Crystal	Symmetry	System	Method	Remark	Result
KPbBiF8	I-4	-	r2SCAN meta-GGA	-	total magnetic moment per atom 0.00 μB per atom
CdMn4Se5	I-4	-	r²SCAN+rVV10	-	maximum local moment m_max 4.23 Bohr magnetons; J_s 0.00 T; energy by which FM order is favored over the best competing order -114.3 meV per magnetic atom
cinnabar-type HgTe	-	species: Pt, start: crystal	r²SCAN+D4	the crystal is unstable	reaction exothermicity with solid platinum 0.72 eV atom⁻¹
antifluorite K2Te	-	(001)-plane biaxial strain: -2%	DFT (PBE)	-	electron effective mass m* 0.29 m₀